1. Ag2MgMnO4 (space group #10): DFT (LDA) (remark: doubtful: it includes the strain energy of another functional's geometry) E_form -1.66 eV per atom
2. MoSbZn (space group #107): r2SCAN+D3(BJ)+SOC E_form 0.15 eV per atom
3. Hf3O30Pb10Sn7 (space group #146): r2SCAN+rVV10 E_form -1.98 eV per atom
4. Ti5Pd6Sn (space group Immm): DFT-r2SCAN E_form -0.56 eV per atom
5. CsEuMgS3 (space group Cmcm): r2SCAN+rVV10 E_form -1.77 eV per atom
6. BaLa2CuO5 (space group I4/mcm): DFT-r2SCAN E_form -2.83 eV per atom
7. Hf2In (space group #194): DFT-r2SCAN E_form -0.17 eV per atom
8. Cd2CoF8Pb (space group #10): r2SCAN+U E_form -2.44 eV per atom
9. SiSe2 (space group C2221): r2SCAN+D3(BJ) E_form -0.36 eV per atom [experimental value: SiSe2 (phase not stated): formation enthalpy -177.6 kJ/mol (single crystal, 298.15 K, fluorine combustion calorimetry)]
10. C5Si2TaW2 (space group #156): rSCAN (remark: doubtful: it includes the strain energy of another functional's geometry) E_form 0.20 eV per atom
11. CHf4In2O (space group #164): DFT-r2SCAN E_form -1.06 eV per atom
12. Cl2HPu (space group #160): r2SCAN+rVV10 E_form -1.89 eV per atom
13. Ca2Mg3Pt2Ga (space group Cm): DFT-r2SCAN E_form -0.73 eV per atom
14. ClH2Li (space group #38): r2SCAN+rVV10 E_form -0.99 eV per atom
15. InNi2O6Sb (space group #146): r2SCAN+U E_form -1.58 eV per atom
16. B4 zinc oxide: r2SCAN+rVV10 E_form -1.67 eV per atom [experimental value: formation enthalpy -348.28 kJ/mol, or -1.8048 eV/atom (zincite, 298 K)]